Calculated properties

Compound  Space group  Method  Remark  Result
B2SeS  P-1  HSE06  -  total spin moment 0.00 μB/formula unit
Rb3PbNb4(PO4)8  Cm  HSE06  the magnetic order is undecided  net magnetic moment 1.00 μB/formula unit
Cu2FeGeTe4  I-42m  r2SCAN  -  magnetic moment 0.00 μB per formula unit
CsCuO  P4/mmm  r2SCAN  -  total magnetic moment 0.00 μB per formula unit
Co3RhSi2  P-62m  r2SCAN  -  total spin moment 3.11 μB/formula unit
VFe3Si2  C2/m  r2SCAN  -  magnetic moment 0.00 μB per formula unit
AlSiO2(BO3)  P-1  r2SCAN+rVV10  -  magnetic moment 0.00 μB/formula unit
Li2CrOF4  Cmcm  r2SCAN  another spin order may be lower  total magnetic moment 2.0 μB per formula unit
BiFeO3  Pm  PBEsol  not the ground state  magnetic moment per formula unit 4.75 μB
Dy3InN  Pm-3m  r2SCAN  4f moments left out  net moment per formula unit 0.00 μB
CaAu2Al  P63/mmc  r2SCAN+rVV10  -  net moment per formula unit 0.00 μB
awaruite (Ni3Fe)  -  PBE  -  magnetic moment 4.73 μB per formula unit
Mn2FePdNi2  P4mm  r2SCAN+rVV10  another spin order may be lower  total magnetic moment 12.86 μB/formula unit
GdFe9Ga4B  I4/mcm  PBE+U  another spin order may be lower  net magnetic moment 9.24 μB per formula unit
VMn3Ge2C2  P3m1  LDA  another spin order may be lower  net moment per formula unit 4.97 μB
MnTaO4  I41md  r2SCAN+U  -  total spin moment per formula unit 4.00 μB
Ca2CdSbP  Cmc21  r2SCAN  -  total magnetic moment 0.00 μB per formula unit
CuInSiTe4  I-4  r2SCAN  -  net magnetic moment 0.00 μB/formula unit
GaAl4N5  Imm2  r2SCAN  -  magnetic moment per formula unit 0.00 μB
CoRh2Pt  I-4m2  r2SCAN  -  magnetic moment 2.96 μB per formula unit
In3O2  P-3m1  PBEsol  -  magnetic moment per formula unit 0.00 μB
strontium disilicide  P-3m1  r2SCAN+rVV10  -  net moment per formula unit 0.00 μB
TlYBeBr7  P-3  r2SCAN+rVV10  -  magnetic moment 0.00 μB per formula unit
CuAl2Se3Br2  P-3m1  r2SCAN+D4  -  magnetic moment per formula unit 0.00 μB
Ti2WIn  P4/mmm  r2SCAN  -  total magnetic moment 0.00 μB per formula unit
Na3EuBi2S6  C2/m  HSE06  another spin order may be lower  magnetic moment per formula unit 6.0 μB
Ag2InGaO4  C2/m  r2SCAN  -  net magnetic moment 0.00 μB/formula unit
theta-aluminium oxide  -  HSE06  -  total magnetic moment 0.00 μB per formula unit
Li5CoN2Br  P4/mmm  r2SCAN  -  total magnetic moment 0.00 μB per formula unit
Mn6FeInO2  Fm-3m  revTPSS  another spin order may be lower  total magnetic moment per formula unit 22.79 μB
ReO(PO4)  P4/n  r2SCAN  -  net moment 0.00 μB/formula unit
NaRaAl4O6N  P63mc  PBEsol  -  total magnetic moment 0.00 μB/formula unit